Simulation summary

AsCdGaS [No. 160], vacancy on the arsenic sublattice
functional: r2SCAN with HSE06 band edges
remark: further charges may be stable
zero-phonon line for hole capture in charge state +2: 0.72 eV
d_FC (hole capture, initial charge state +2): 0.79 eV
average phonon energy for hole capture in charge state +2: 14 meV
lower bound on the Huang–Rhys factor S for hole capture in charge state +2: 57.2
classical barrier ΔE_b for non-radiative hole capture in the +2 charge state: 0.00 eV

Bi5MnNd3 [No. 193]
functional: r2SCAN+rVV10
absorptive part ε_2 of the interband dielectric function averaged from 800 to 2500 nm: 32

CdFH [No. 69]
functional: r2SCAN+rVV10
minimum H–H interatomic distance: 0.75 angstrom
distance between the nearest cadmium and fluorine atoms: 2.36 angstrom

monolayer h-BN on 1T-TaS2
functional: r2SCAN+rVV10
W_ad (unrelaxed): 0.280 J m⁻²
interfacial spacing: 3.34 angstrom
work function Φ of the contact: 5.191 eV

AsGa2In5P6 [No. 160]
functional: r2SCAN meta-GGA
harmonic average of the effective mass of holes over crystal directions: 0.219 m_e

CdSO3 [R-3]
functional: HSE06 hybrid DFT
calculated band gap: 4.7 eV

CN2O2Y2 [No. 194]
functional: HSE06+BSE
binding energy E_b of the lowest-energy direct exciton: 0.851 eV
n at 589 nm including e–h interaction: 1.986

CuV2S4 [Fd-3m]
functional: r2SCAN meta-GGA
density of states at the Fermi level: 0.53 per eV per atom

La3O6Tl [No. 36]
functional: r2SCAN meta-GGA
r2SCAN gap without SOC: 2.17 eV

La2Ir4AuSb3 [P-4m2]
functional: r2SCAN meta-GGA
V_zz(La): 5.12 ×10²¹ V/m²
EFG asymmetry (La): 0.01
absolute value of the nuclear quadrupole coupling constant of lanthanum: 25.5 MHz
highest pure quadrupole resonance frequency of lanthanum: 5.47 MHz

Mo2W [No. 139]
functional: DFT (PBEsol)
net magnetic moment μ: 0.0 Bohr magnetons per atom

Au2Ca3Ge4Pd2 [No. 71]
functional: r2SCAN meta-GGA
CIELAB lightness: 74
CIELAB red-green coordinate a*: -1
CIELAB b*: 5
chroma C*: 5

Pd2Au2Al [I4/mmm]
functional: WC
DOS within ~0.2 eV of E_F: 0.294 states/eV per atom

RuPt [R-3m], neutral Pt vacancy, 32-atom cell, Pt-rich
functional: WC
remark: doubtful: it includes the strain energy of another functional's geometry
energy of formation: 1.8 eV

Pd3PtZr4 [No. 6]
functional: r2SCAN meta-GGA
stiffness coefficient c11: 202 GPa
stiffness coefficient c12: 152 GPa
stiffness coefficient c13: 141 GPa
stiffness coefficient c22: 214 GPa
stiffness coefficient c23: 121 GPa
stiffness coefficient c33: 161 GPa

LiNiO8S2 [No. 1]
functional: r2SCAN+U
valence band edge splitting ΔE_v between spin channels: 0.15 eV
energy separation between the spin-up and spin-down conduction band minima: 0.03 eV

Ba2AlH7 [C2/c]
functional: r2SCAN meta-GGA
ΔE(VB1–VB2): 0.00 eV

C6Nb2Ta3V [No. 156]
functional: MACE-MPA-0 (machine-learned potential)
frequency of the lowest Γ-point optical mode (negative values denote imaginary frequencies): 78.98 cm-1

GaCr(BO3)2 [R-3]
functional: r2SCAN+U
net magnetic moment μ: 0.3 Bohr magnetons per atom

INaNiO6 [No. 149]
functional: r2SCAN+U
strongest IR peak position: 527 cm-1
I_IR of the most intense line: 2542 km/mol per formula unit
ΣI_IR/V (all modes): 37.27 km/mol per Å³
IR intensity ratio I_max/ΣI: 62 %
maximum phonon frequency ω_max at the Gamma point (no NAC): 716 cm-1

Co2Ni2Ir5 [C2/m]
functional: r2SCAN meta-GGA
stiffness coefficient c44: 183 GPa
stiffness coefficient c55: 187 GPa
stiffness coefficient c66: 183 GPa
stiffness coefficient c15: 7.1 GPa
stiffness coefficient c25: -7.3 GPa
stiffness coefficient c35: 5.2 GPa

4H-SiC [P63mc], B on C's site next to interstitial C
functional: HSE06 hybrid DFT
remark: B_C–C_i(+1) has rearranged away from the named sites
(-/+) transition level above the valence band: 2.64 eV
(-/+) transition level below the conduction band: 0.50 eV

MgV2O2F6 [P1]
functional: r2SCAN+U
enthalpy of formation: -3.1 eV atom⁻¹

MgNiPt2 [No. 123]
functional: r2SCAN meta-GGA
occupation n_3d per Ni atom: 8.7
E_F-referenced center of mass of the occupied Ni 3d partial DOS: -1.90 eV
occupation n_5d per Pt atom: 9.3
E_F-referenced center of mass of the occupied Pt 5d partial DOS: -3.44 eV